- Co2Nb4Te13 (space group C2/m): r²SCAN+rVV10 layer exfoliation energy 21.8 meV/Å^2, exfoliation energy per unit area without the van der Waals term 5.04 meV/Å^2
- NaLi2AgI4 (space group I-42m), under uniaxial strain of -1.5% in the [110] direction: DFT-PBEsol static relative permittivity 5.2
- Ca2SrSn2O7 (space group I4/mmm): DFT (r2SCAN) computed bandgap energy 3.00 eV
- CuVP2S6 (space group P1): r²SCAN+rVV10 E_above_hull 18 meV/atom, crystal binding energy relative to isolated atoms 3.99 eV atom⁻¹, mass density 3.07 g/cm³
- Ra2CeO4 (space group Pbam): DFT (r2SCAN) avg. Bader charge (Ra) 1.57 e, avg. Bader charge (Ce) 2.29 e, avg. Bader charge (O) -1.36 e
- Rb5LiO2Te (space group P4/mmm), O-on-Te antisite: hybrid DFT (HSE06) (+/0) CTL above the VBM 0.46 eV, (+/0) CTL below the CBM 1.49 eV
- Mn3Sb4(N2H4)2(OH)2S8 (space group P-1): r²SCAN+rVV10 44 component of the elastic stiffness tensor in Voigt notation 25.9 GPa, 55 component of the elastic stiffness tensor in Voigt notation 11.6 GPa, 66 component of the elastic stiffness tensor in Voigt notation 9.0 GPa, 14 component of the elastic stiffness tensor in Voigt notation -0.1 GPa, 15 component of the elastic stiffness tensor in Voigt notation -4.7 GPa, 16 component of the elastic stiffness tensor in Voigt notation -0.3 GPa
- Hf3Zr3NiSb2 (space group P-62m): DFT (r2SCAN) DOS(EF) (with SOC) 0.60 per eV per atom
- BaSrZnP2 (space group Cmc21): r²SCAN and r²SCAN+rVV10 highest infrared-active longitudinal optical mode frequency 298 cm-1
- (10-12) Mg2V3Mo6N12 surface (space group P-31m): DFT-PBEsol surface energy per unit area 2.11 J m⁻²
- (110) MgGaMoO4 surface (space group Imma), terminated by half a plane of Ga, with MgMoO4 beneath, from the bulk band edges: hybrid DFT (HSE06) surface electron affinity χ 2.41 eV
- α-Al(111) contact on SiO2(101) (I-42d), fit 2: r²SCAN+rVV10 with HSE06 band edges (remark: this method failed a lab check: a barrier's change between two metals on one substrate) Schottky barrier height for electrons 2.70 eV, Schottky barrier height for holes 5.13 eV [measured: Al on SiO2 (amorphous): Schottky barrier for electrons = 3.2 eV (typical value)]